Calculated properties

r2SCAN+D3(BJ) predicts that ScSb3STe5 [Pm] has a volume of the conventional unit cell of 310.8 Å³ and a number of formula units Z of 1. PBE+D3(BJ) predicts that In2AlGaSb4 [I-42m] has a unit cell volume (16 atoms) of 514.3 Å³. DFT-PBEsol predicts that D03 Fe3Ga has a unit cell volume of 181.9 Å³ and a number of atoms in the cell of 16. DFT-r2SCAN predicts that BeZnSe2 [Pna21] has a unit cell volume (Z = 4) of 316.5 Å³ and a volume per atom of 19.78 Å³.